DFT results

1. CdBeS2 [Pmc21], holes: r2SCAN+SOC highest power factor normalised by the relaxation time at 300 K 5.9 ×10¹⁰ W/(m K² s), highest power factor normalised by the relaxation time at 600 K 18 ×10¹⁰ W/(m K² s), highest power factor normalised by the relaxation time at 900 K 36 ×10¹⁰ W/(m K² s)